Computed values

Compound  Space group  Case  Functional  Remark  Result
orthorhombic Ca2Au5Zn4  Immm, #71  -  r2SCAN  -  resistivity times mean free path along worst axis 24.9 ×10⁻¹⁶ Ω m²
tetragonal YTa2Ga4  I4/mmm, #139  -  r2SCAN  -  interband ε2 (3 eV) 20; interband ε2 (5 eV) 11
Ca2Au3Si  Pmm2  -  r2SCAN  -  mean Bader basin volume (Ca) 13.3 Å³; mean Bader basin volume (Au) 27.9 Å³; mean Bader basin volume (Si) 20.2 Å³
hexagonal Y3AgSiS7  P63, #173  -  r2SCAN  -  energy above hull 11 meV/atom; cohesive energy 5.09 eV/atom; density 4.20 g/cm³
MnPd3Cu  C2/c  -  r2SCAN  -  electrons per atom (filled shells, Mn 3d) 5.4; band centre from the Fermi level (filled shells, Mn 3d) -3.08 eV; electrons per atom (filled shells, Pd 4d) 9.4; band centre from the Fermi level (filled shells, Pd 4d) -2.75 eV; electrons per atom (filled shells, Cu 3d) 9.8; band centre from the Fermi level (filled shells, Cu 3d) -2.30 eV
amorphous B75N15Si10 at 2.356 g/cm³  -  -  r2SCAN+rVV10  a learned potential made the glass  harmonic heat capacity (500 K) 1.45 J/(g K); harmonic heat capacity (600 K) 1.56 J/(g K)
full-Heusler Mn2TiSi  -  double counting: fixed, bands: pbesol, kelvin: 600  PBEsol+DMFT at 600 K with a fixed double counting  -  magnetic ions' share of the states at the poorer edge of the gap by DMFT, taken as 0 if there is no gap or a wide band sets it 0.00 %
FeNi  Pmmn  -  r2SCAN  -  interband ε2 (0.5 eV) 33; interband ε2 (0.75 eV) 23; interband ε2 (1 eV) 23; interband ε2 (1.25 eV) 29; interband ε2 (1.5 eV) 26; interband ε2 (2 eV) 23
MnPd5Zn4  P4/mmm  -  r2SCAN + spin-orbit coupling  -  magnetic anisotropy constant -0.19 MJ/m³; magnetic anisotropy energy -0.16 meV per magnetic atom
tetragonal MgNb2O6  P42/mnm, #136  electrons  r2SCAN + spin-orbit coupling  -  Seebeck coefficient at 900 K (doping 1e+18 per cm³) -768 μV/K; Seebeck coefficient at 900 K (doping 1e+19 per cm³) -569 μV/K; Seebeck coefficient at 900 K (doping 1e+20 per cm³) -371 μV/K; Seebeck coefficient at 900 K (doping 1e+21 per cm³) -173 μV/K
monoclinic Sr2V2O4(SeO3)3  P21/c, #14  -  r2SCAN  -  energy above hull 0.0 meV/atom; cohesive energy 4.90 eV/atom; density 3.97 g/cm³
rhombohedral Rb2BrCl  R-3m, #166  -  r2SCAN+rVV10  -  volume 37.5 Å³ per atom